Within r²SCAN, AgBiSbAs5P8 (space group Pnma) is found to have a conventional cell volume of 1718 Å³, a number of atoms in the cell of 64 and a volume per atom of 26.85 Å³.